Simulation summary

crystal & symmetry & theory & result \\
\hline
PtCs2F5 & P4/mmm & r2SCAN shifted to the HSE06 gap & long-wavelength index of refraction 1.89; ε∞ 3.56; refractive index at 589 nm 2.32; static electronic birefringence 0.877; Δn(589 nm) 1.785; lowest photon energy with direct absorption coefficient α_dir ≥ 1 μm⁻¹ 2.63 eV \\
Na2PdCr2O8 & P-1 & r2SCAN shifted to the HSE06 gap & long-wavelength index of refraction 2.17; ε∞ 4.71; refractive index at 589 nm 2.32; static electronic birefringence 0.336; Δn(589 nm) 0.471; lowest photon energy with direct absorption coefficient α_dir ≥ 1 μm⁻¹ 2.73 eV \\
Ca2Cs3F7 & I4/mmm & r2SCAN shifted to the HSE06 gap & long-wavelength index of refraction 1.50; ε∞ 2.25; refractive index at 589 nm 1.51; static electronic birefringence 0.002; Δn(589 nm) 0.002; reciprocal dispersive power 86 \\
Bi2InTaO7 & Imma & r2SCAN shifted to the HSE06 gap + SOC & long-wavelength index of refraction 2.44; ε∞ 5.97; refractive index at 589 nm 2.59; static electronic birefringence 0.044; Δn(589 nm) 0.066; reciprocal dispersive power 12 \\
WZnO3F2 & Cmcm & r2SCAN shifted to the HSE06 gap & long-wavelength index of refraction 1.91; ε∞ 3.63; refractive index at 589 nm 1.95; static electronic birefringence 0.083; Δn(589 nm) 0.097; reciprocal dispersive power 32 \\
Pu2HgLiO8 & Cmmm & r2SCAN shifted to the HSE06 gap & long-wavelength index of refraction 3.43; ε∞ 11.7; refractive index at 589 nm 2.68; static electronic birefringence 2.724; Δn(589 nm) 0.537; lowest photon energy with direct absorption coefficient α_dir ≥ 1 μm⁻¹ 0.74 eV \\
GaKCs2F6 & Fm-3m & r2SCAN shifted to the HSE06 gap & long-wavelength index of refraction 1.49; ε∞ 2.22; refractive index at 589 nm 1.50; reciprocal dispersive power 95; lowest photon energy with direct absorption coefficient α_dir ≥ 1 μm⁻¹ 8.94 eV; computed blueshift of the absorption onset from the bandgap 0.25 eV \\
SrFeP2O8 & P-1 & r2SCAN+U shifted to the HSE06 gap & long-wavelength index of refraction 1.98; ε∞ 3.91; refractive index at 589 nm 1.69; static electronic birefringence 0.465; Δn(589 nm) 0.829; lowest photon energy with direct absorption coefficient α_dir ≥ 1 μm⁻¹ 1.35 eV \\